Computed values

formula	space group	functional	RPA correction to the DFT formation energy [eV atom⁻¹]
hexagonal ZrV₆P₄	P6̄m2, #187	derived from r2SCAN and from the RPA on formation and cohesion (on r2SCAN's orbitals)	0.076